| Crystal | Space group | System | Functional | Remark | Result | experiment |
|---|---|---|---|---|---|---|
| Al1 O9 V3 | C2/c | O self-interstitial (O_i) | r2SCAN with HSE06 band edges | - | (2+/+) charge transition level above the VBM 0.01 eV; (2+/+) charge transition level below the CBM 3.88 eV; (+/0) charge transition level above the VBM 1.81 eV; donor ionization energy (+/0) 2.09 eV; (0/2-) charge transition level above the VBM 2.26 eV; (0/2-) charge transition level below the CBM 1.64 eV | - |
| olivine-type Mg2SiSe4 | - | antisite Mg on the Si sublattice (Mg_Si) | HSE06 | - | (2+/0) charge transition level above the VBM 0.70 eV; (2+/0) charge transition level below the CBM 2.37 eV; (0/2-) charge transition level above the VBM 0.92 eV; (0/2-) charge transition level below the CBM 2.15 eV | - |
| Hf2 N2 O1 | I4/mmm | Si at the N position (Si_N) | r2SCAN with HSE06 band edges | - | (2+/+) charge transition level above the VBM 2.36 eV; (2+/+) charge transition level below the CBM 0.66 eV | - |
| Sr3Al3Ge2SbO14 | P321 | Sb vacancy | HSE06 | further charges may be stable | (4-/5-) charge transition level above the VBM 3.67 eV; (4-/5-) charge transition level below the CBM 1.80 eV | - |
| wurtzite ZnO | - | complex formed by N at the O position and an O-site vacancy (N_O–V_O) | HSE06 | - | (2+/+) charge transition level above the VBM 0.55 eV; (2+/+) charge transition level below the CBM 1.98 eV; (+/-) charge transition level above the VBM 2.12 eV; (+/-) charge transition level below the CBM 0.41 eV | - |
| Cu1 S2 Sc1 | P3m1 | N at the S position (N_S), Wyckoff position 1a (0, 0, 0.62) | r2SCAN with HSE06 band edges | - | acceptor ionization energy (0/-) 0.03 eV; (0/-) charge transition level below the CBM 1.86 eV | - |
| beta-Bi2O3 | - | O-site vacancy (V_O), 8e Wyckoff site, (x, y, z) = (0.18, 0.21, 0.55) | HSE06 | further charges may be stable | (2+/0) charge transition level above the VBM 2.59 eV; (2+/0) charge transition level below the CBM 0.09 eV | - |
| Cs2RbInP2 | Ibam | Rb on In's site | r2SCAN+rVV10 with HSE06 band edges | further charges may be stable | (2+/+) charge transition level above the VBM 0.07 eV; (2+/+) charge transition level below the CBM 1.48 eV; (-/2-) charge transition level above the VBM 0.98 eV; (-/2-) charge transition level below the CBM 0.57 eV | - |
| ordered Cd0.2Zn0.8S | P3m1 | Al at the Zn position (Al_Zn), Wyck. 1b, frac. coords. 1/3 2/3 0.7 | r2SCAN with HSE06 band edges | - | (+/0) charge transition level above the VBM 2.52 eV; donor ionization energy (+/0) 0.05 eV | - |
| ordered Mg0.8Zn0.2Se | R3m | Se self-interstitial (Se_i) | HSE06 | further charges may be stable | (2+/0) charge transition level above the VBM 0.39 eV; (2+/0) charge transition level below the CBM 2.66 eV; (0/2-) charge transition level above the VBM 2.94 eV; (0/2-) charge transition level below the CBM 0.11 eV | - |
| skutterudite Co2Ge3Te3 | - | F at the Te position (F_Te), 18f (0.02, 0.18, 0.33) | r2SCAN with HSE06 band edges | further charges may be stable | (+/0) charge transition level above the VBM 1.08 eV; donor ionization energy (+/0) 0.02 eV | - |
| ordered MgTe0.25Se0.75 | R3m | Se self-interstitial (Se_i) | r2SCAN+rVV10 with HSE06 band edges | further charges may be stable | acceptor ionization energy (0/-) 2.00 eV; (0/-) charge transition level below the CBM 0.46 eV; (-/2-) charge transition level above the VBM 2.04 eV; (-/2-) charge transition level below the CBM 0.41 eV | - |
| Ba2BiSbO6 | R-3 | Bi vacancy | r2SCAN with HSE06 band edges | further charges may be stable | (-/3-) charge transition level above the VBM 0.57 eV; (-/3-) charge transition level below the CBM 2.29 eV | - |
| alpha-Mg3Bi2 | P-3m1 | Li on Mg's site, site 1a at 0 0 0 | r2SCAN+rVV10 with HSE06 band edges | - | acceptor ionization energy (0/-) 0.00 eV; (0/-) charge transition level below the CBM 0.24 eV | - |
| O9 Se2 V2 | P21/c | Pm at the vanadium position (Pm_V), 4e Wyckoff site, (x, y, z) = (0.39, 0.13, 0.63) | r2SCAN+rVV10 with HSE06 band edges | further charges may be stable; 4f levels left out | (+/0) charge transition level above the VBM 1.39 eV; donor ionization energy (+/0) 1.91 eV; (0/2-) charge transition level above the VBM 1.90 eV; (0/2-) charge transition level below the CBM 1.40 eV | - |
| Ag2 Al1 In1 Te4 | I-4 | Al-site vacancy (V_Al) | r2SCAN+rVV10 with HSE06 band edges | - | acceptor ionization energy (0/-) 0.46 eV; (0/-) charge transition level below the CBM 1.06 eV; (-/2-) charge transition level above the VBM 0.81 eV; (-/2-) charge transition level below the CBM 0.71 eV; (2-/3-) charge transition level above the VBM 1.00 eV; (2-/3-) charge transition level below the CBM 0.52 eV | - |
| cubic Sc2O3 | Ia-3 | complex formed by Mg at the Sc position and a Sc-site vacancy (Mg_Sc–V_Sc) | HSE06 | Mg_Sc–v_Sc(+2) can rearrange into a lower defect; the host may rearrange around Mg_Sc–v_Sc(+2); Mg_Sc–v_Sc(+1) can rearrange into a lower defect; the host may rearrange around Mg_Sc–v_Sc(+1) | (2+/+) charge transition level above the VBM 0.38 eV; (2+/+) charge transition level below the CBM 5.32 eV | - |
| zinc-blende GaP | F-43m | C on P's site | r2SCAN with HSE06 band edges | - | acceptor ionization energy (0/-) 0.06 eV; (0/-) charge transition level below the CBM 2.21 eV | GaP (F-43m): defect level above the valence band = 0.054 eV (for C, acceptor); GaP (zincblende, F-43m): defect level above the valence band = 0.0543 eV (for C, acceptor, P site) |
| celestite (SrSO4) | - | F at the O position (F_O), Wyckoff site 4c, atomic coordinates 0.2, 0.25, 0.54 | DD-RSH-CAM | - | (+/-) charge transition level above the VBM 5.45 eV; (+/-) charge transition level below the CBM 5.23 eV | - |
| S1 Se1 W1 | P-3m1 | S-site vacancy (V_S), 2d (1/3, 2/3, z) with z = 0.94 | r2SCAN+rVV10 with HSE06 band edges | - | acceptor ionization energy (0/-) 0.96 eV; (0/-) charge transition level below the CBM 0.22 eV; (-/2-) charge transition level above the VBM 1.15 eV; (-/2-) charge transition level below the CBM 0.03 eV | - |
| Rb2 Se2 | P-62m | N at the Se position (N_Se), 2e Wyckoff site, (x, y, z) = (0, 0, 0.3) | HSE06 | - | (+/0) charge transition level above the VBM 1.08 eV; donor ionization energy (+/0) 0.80 eV | - |
| O7 P2 Zr1 | Pnnm | N at the O position (N_O), Wyckoff site 2c, atomic coordinates 0, 0.5, 0 | HSE06 | The perfect crystal gains by a distortion that a defect or a carrier set off in another calculation, so it is probably unstable at 0 K, and these numbers are for the undistorted form | (+/0) charge transition level above the VBM 0.93 eV; donor ionization energy (+/0) 5.14 eV; acceptor ionization energy (0/-) 2.12 eV; (0/-) charge transition level below the CBM 3.95 eV | - |
| α-quartz SiO2 | P3221 | Hf on Si's site next to Hf on Si's site | PBE0 | - | (+/0) charge transition level above the VBM 0.98 eV; acceptor ionization energy (0/-) 7.51 eV | - |
| Be2 Mg1 Te3 | Cc | Li at the Mg position (Li_Mg) | r2SCAN+rVV10 with HSE06 band edges | - | acceptor ionization energy (0/-) 0.09 eV; (0/-) charge transition level below the CBM 2.67 eV | - |
| Al4 Se7 Sn1 | Pc | Si at the Al position (Si_Al), Wyckoff position 2a (0, 0.06, 0) | r2SCAN+rVV10 with HSE06 band edges | further charges may be stable | (+/-) charge transition level above the VBM 2.22 eV; (+/-) charge transition level below the CBM 0.99 eV | - |
| orthorhombic-I ZrO2 | Pbca | Hf on Zr's site | HSE06 | - | (2+/0) charge transition level above the VBM 0.79 eV; (2+/0) charge transition level below the CBM 4.59 eV | - |
| Ge1 Mg2 O4 | Pnma | antisite Mg on the Ge sublattice (Mg_Ge) | r2SCAN with HSE06 band edges | further charges may be stable | (-/2-) charge transition level above the VBM 3.21 eV; (-/2-) charge transition level below the CBM 2.26 eV | - |
| half-Heusler TiPtGe | - | N at the Ge position (N_Ge) | r2SCAN with HSE06 band edges | - | (2-/3-) charge transition level above the VBM 0.95 eV; (2-/3-) charge transition level below the CBM 0.68 eV | - |
| CdIn4As4S | R3m | Cd on In's site, site 3a at 0 0 0.4 | r2SCAN+rVV10 with HSE06 band edges | - | acceptor ionization energy (0/-) 0.04 eV; (0/-) charge transition level below the CBM 0.44 eV | - |
| AgCu2PS4 | I-42m | S vacancy | DD-RSH-CAM | - | (0/2-) charge transition level above the VBM 2.38 eV; (0/2-) charge transition level below the CBM 0.56 eV | - |
| Ag1 In1 Mg2 Se4 | Cm | Zn at the In position (Zn_In) | r2SCAN+rVV10 with HSE06 band edges | further charges may be stable | acceptor ionization energy (0/-) 0.42 eV; (0/-) charge transition level below the CBM 0.74 eV | - |
| β-Mg2SiO4 | - | interstitial H (H_i) | HSE06 | - | (+/-) charge transition level above the VBM 4.65 eV; (+/-) charge transition level below the CBM 1.98 eV | - |